DFT results

Calculations on Pb₂WO₅ (lead tungsten oxide) (C2/c, monoclinic) with r²SCAN yield an elastic Debye temperature of 244.8 K.

Calculations on V₂MoAl intermetallic (Ama2, orthorhombic) with PBEsol yield an elastic Debye temperature of 405.0 K.

Calculations on Al4 N1 P2 Sb1 (P3m1, trigonal) with PBEsol yield an elastic Debye temperature of 314.2 K.

With PET-MAD-S 1.6 (machine-learned potential), we obtain for Cu₈In intermetallic (Immm, orthorhombic) an elastic Debye temperature of 330.9 K.

Calculations on La4SbP2Se (P2/m) with r²SCAN yield an elastic Debye temperature of 286.4 K.

Calculations on Ca₂MnS₃ (calcium manganese sulfide) (P3̄m1, trigonal) (at the lattice parameters of Ca₂MgS₃) with r²SCAN yield an elastic Debye temperature of 433.6 K.

With AM05, we obtain for Li2PbGeSe4 (I-42m) an elastic Debye temperature of 211.5 K.

Calculations on YIrIn intermetallic (C2/m, monoclinic) with r²SCAN yield an elastic Debye temperature of 210.4 K.